{"formula": "CaGa2Te4", "sg": "I422", "xc": "r²SCAN", "remark": "without LO-TO splitting", "maximum zone-center phonon frequency (no LO-TO splitting) [cm^-1]": 236}
{"formula": "InGe4SeI2", "sg": "P-3m1", "xc": "r2SCAN+rVV10", "net spin moment [μB/atom]": 0.0}